{"formula": "NiGa2GeO6", "sg": "C2/c", "case": "at 600 K", "xc": "r2SCAN+U", "phonon thermal conductivity [W/m-K]": 9.6, "phonon thermal conductivity of the isotopically pure crystal [W/m-K]": 9.7, "phonon thermal conductivity κ_ph in grains of size 100 nm [W/m-K]": 5.8, "phonon thermal diffusivity D_ph [mm²/s]": 2.6, "constant-volume heat capacity [MJ/(m³ K)]": 3.64, "heat-capacity-weighted mean anharmonic linewidth relative to frequency (%)": 2.1}